Within hybrid DFT (HSE06), tetragonal Lu2TeO6 (space group No. 136) is found to have an E_form of -2.54 eV atom⁻¹.
Within r²SCAN+U, scheelite-type VGdO4 is found to have an E_form of -3.16 eV atom⁻¹.
Within DFT (r2SCAN), monoclinic GaAsP2O8 (space group No. 5) is found to have an E_form of -2.06 eV atom⁻¹.
hexagonal Al5AuY3 (space group No. 189) was studied in DFT (r2SCAN), where its E_form equals -0.65 eV atom⁻¹.